First-principles data

DFT-r2SCAN run on TeO3 (Pnna), at 300 K finished: phononic part of the thermal conductivity = 22 W/mK, monoisotopic lattice thermal conductivity = 23 W/mK, κL at 100 nm grain size = 9.8 W/mK, phonon thermal diffusivity = 9.9 mm²/s, ρc_v = 2.26 MJ/(m³ K), heat-capacity-weighted anharmonic linewidth-to-frequency ratio in percent = 0.95